Computed values

Within r²SCAN, Ti2Co3Zn (space group No. 123) is found to have a V/N of 12.7 Å3/atom.

DyFeCu12 (space group No. 226) was studied in GGA-PBE, where its V/N equals 13.7 Å3/atom.